[r2SCAN shifted to the HSE06 gap] KPuO2(AsO4) in P-1: refractive index at 589 nm at 14° to the c axis = 1.73, refractive index at 589 nm in a direction 33° from the b axis = 1.77, index of refraction at 589 nm along a principal axis tilted 52° from a = 1.81